Computed values

## NiV6P [P3]
HISS results
remark: doubtful: it includes the strain energy of another functional's geometry
total-energy difference E − E(ordered Pm-3): 10.00 meV atom⁻¹